Q: What does PBEsol give for Zn4SSeTe2 (Amm2)?
A: The volume of the conventional unit cell is 774.2 Å³ and the number of formula units Z is 4.